Computed values

| formula | symmetry | system | method | remark | result |
|---|---|---|---|---|---|
| ZnGeF6 | Fm-3m, no. 225 | - | DFT-r2SCAN | - | E above hull 28 meV atom⁻¹; cohesive energy (E_coh) 3.95 eV per atom; calculated density 3.80 g/cm3 |
| Li2ZrTeO6 | R3 | electrons | r2SCAN+SOC | - | thermopower S with 1e+18 carriers/cm³ at 300 K -561 uV/K; thermopower S with 1e+19 carriers/cm³ at 300 K -364 uV/K; thermopower S with 1e+20 carriers/cm³ at 300 K -178 uV/K; thermopower S with 1e+21 carriers/cm³ at 300 K -53 uV/K |
| a-Si0.7Nb0.3O2.15 gate dielectric on 4H-SiC | - | - | r2SCAN with hybrid band edges | a learned potential made the glass; this method failed a lab check: barrier for electrons | conduction band offset (Si0.7Nb0.3O2.15 minus 4H-SiC) 1.099 eV |
| K2Cu2MnCl6 | C2/m, no. 12 | - | DFT-HSE06 | - | largest magnitude of the magnetisation integrated over one Mn-centred atomic sphere 4.48 μ_B |
| Hf2W3Pt | R-3m, no. 166 | - | DFT-r2SCAN | - | calculated density 17.12 g/cm3; mean nearest-neighbour distance 2.785 Å; a-axis lattice constant 5.231 Å; c 13.55 Å; ⟨d⟩ from the W site to its 6 NNs 2.649 Å |
| Sr3CuIrO6 | C2/c, no. 15 | (110) facet, terminated by SrO over O, from the bulk band edges | DFT-HSE06 | - | surface ionisation energy 4.20 eV |
| ZnPSeS2 | C2/m, no. 12 | - | HSE06+BSE | - | refractive index at 589 nm including excitonic effects 2.825 |
| VWRhIr | I-4m2, no. 119 | - | DFT-r2SCAN | - | modulus of rigidity 147 GPa; Young's modulus (Y) 380 GPa; Poisson ratio 0.29; calculated density 15.6 g/cm3; bulk modulus (K) 308 GPa; A^U 1.1 |
| Na2CdSnS4 | I-4 | - | r2SCAN+D3(BJ)-ATM | - | mean clamped-ion dielectric constant 4.150; directionally averaged long-wavelength refractive index 2.037; birefringence Δn (n_e − n_o) 0.033 |
| FeNiSi | Pnma, no. 62 | NM calculation | DFT-r2SCAN | - | volume 10.5 A^3/atom |
| BaSn2Te3 | C2/c, no. 15 | - | r2SCAN+rVV10 | - | E above hull 62 meV atom⁻¹; cohesive energy (E_coh) 3.61 eV per atom; calculated density 5.75 g/cm3; formation energy with SOC -0.820 eV per atom |
| K4MgCl6 | R-3c | - | r2SCAN+rVV10 shifted to the HSE06 gap | - | RI (long-wavelength limit) 1.60; ε_∞ 2.56; refractive index n (λ = 589 nm) 1.62; optical birefringence (λ → ∞) 0.006; Δn at 589 nm 0.006; V_d 52 |
| GdMgNi4 | F-43m, no. 216 | - | DFT-r2SCAN | - | modulus of rigidity 61.0 GPa; Young's modulus (Y) 159 GPa; Poisson ratio 0.30; calculated density 8.19 g/cm3; bulk modulus (K) 131 GPa; A^U 0.15 |
| Sc5S7 | C2/m | - | DFT-r2SCAN | - | average volume of scandium atoms by Bader partitioning 10.3 Å³; average volume of sulfur atoms by Bader partitioning 25.7 Å³ |
| HfTi2Se6 | P-31m, no. 162 | - | r2SCAN+rVV10 | - | volume 23.1 A^3/atom |
| Au5Ag6Sn | Immm, no. 71 | (001) facet, slab thickness = 18.4 Å | r2SCAN+SOC | doubtful | DOS near E_F (about ±0.2 eV) 0.298 states/eV per atom |
| Ca3Zn2Si3 | Cmcm, no. 63 | - | DFT-r2SCAN | - | mean net atomic charge of Ca from Bader analysis 1.38 e; mean net atomic charge of Zn from Bader analysis -0.36 e; mean net atomic charge of Si from Bader analysis -1.14 e |
| Pd2CuZn5 | I4/mmm | - | DFT-r2SCAN | - | Fermi-level DOS projected onto Pd 4d orbitals (per eV per Pd atom) 0.21; Fermi-level DOS projected onto Cu 3d orbitals (per eV per Cu atom) 0.071; Fermi-level DOS projected onto Zn 3d orbitals (per eV per Zn atom) 0.007 |
| spinel ZnIn2O4 | Fd-3m, no. 227 | nitrogen-for-oxygen substitution | r2SCAN with HSE06 band edges | - | free-to-bound emission linewidth at 300 K (hole capture in charge state -1) 0.47 eV |
| La2Ag3Ga4Al | P-4m2, no. 115 | - | DFT-r2SCAN | - | bare intraband plasma frequency ħω_p 4.66 eV; smallest principal value of unscreened ħω_p 3.59 eV; energy of the lowest-lying plasmon 12.84 eV; plasmonic FOM (−Re ε/Im ε) at 633 nm 0.31; solar-weighted absorptance of an optically thick sample 40 %; visible light transmittance of a 10 nm film 28 % |
| half-Heusler YPdSb | F-43m | - | DFT-r2SCAN | - | elastic tensor component C11 154 GPa; elastic tensor component C12 66.6 GPa; elastic tensor component C44 50.4 GPa |
| MgCdZn2O4 | P3m1, no. 156 | - | DFT-r2SCAN | - | CBM effective mass 0.22 mₑ |
| SnSi3Ge6 | Cm, no. 8 | at a pressure of 4 GPa | DFT-PBEsol | - | volume 21.8 A^3/atom |
| Mn4B2S6O25 | P-3 | (10-10) surface, ending in O over O, from the bulk band edges | r2SCAN+U | - | surface EA 2.37 eV |
| MnFeSi2 | P21, no. 4 | (021) facet | DFT-r2SCAN | - | surface energy γ 1.91 J/m2 |
| C18H20N2S2 | P-1, no. 2 | - | r2SCAN+rVV10 shifted to the HSE06 gap | - | RI (long-wavelength limit) 1.87; ε_∞ 3.50; refractive index n (λ = 589 nm) 1.94; optical birefringence (λ → ∞) 0.460; Δn at 589 nm 0.541; V_d 16 |
| Ca4IrAu | C2/c, no. 15 | - | DFT-r2SCAN | - | ω_p 2.54 eV; RMS Fermi velocity 3.74 ×10⁵ m/s; ρ_0 × λ 30.7 ×10⁻¹⁶ Ω m²; lowest plasma frequency ω_p 2.23 eV; plasma frequency along the direction where it is highest 3.03 eV; ρλ along the most favorable axis 21.9 ×10⁻¹⁶ Ω m² |
| CsGaTe2 | Ama2, no. 40 | - | DFT-r2SCAN | - | hole effective mass m_h* harmonically averaged over directions 0.924 mₑ |
| anti-bixbyite Zn3N2 | - | - | HSE06+SOC | - | undoped Seebeck coefficient at 600 K in the density-of-states scattering model -715 uV/K; undoped Seebeck coefficient at 900 K in the density-of-states scattering model -454 uV/K |
| Cu2In2Sb | C2/m | (100) surface, 17.2 Å film | DFT-HSE06 | doubtful: it includes the strain energy of another functional's geometry | surface energy γ 0.46 J/m2 |
| L10 NiPd | P4/mmm, no. 123 | - | DFT-r2SCAN | - | calculated density 10.6 g/cm3 |
| PdIn5 | P4/mmm, no. 123 | - | DFT-PBEsol | - | compression modulus 53 GPa |